At the SevenNet-0 (machine-learned potential) level, Cs4AsF (space group R-3m, #166) (remark: doubtful: it relaxed to a cell whose proportions differ from the given one's by over 8%) shows a unit cell volume (hexagonal axes, Z = 3) of 711.3 Å³.
According to r2SCAN, BaMg4Pb2Si (space group P4/mmm) has a cell volume V of 217.1 Å³ and a number of atoms in the cell of 8.
At the HSE06 level, Cd5ZnSSe5 (space group P3m1) shows a cell volume V of 329.8 Å³ and a number of atoms in the cell of 12.
At the r2SCAN level, V2NbCN2 (space group Amm2) shows a unit cell volume (12 atoms) of 120.1 Å³.